DFT results

Task: estimate the PBEsol result for CdPdRhSc in F-43m (same cell size and shape as ScRhNiCd).
Answer: DOS within ~0.2 eV of E<sub>F</sub> 0.529 states/eV per atom and mean Fermi velocity ⟨v<sub>F</sub>⟩ 3.785 10⁵ m/s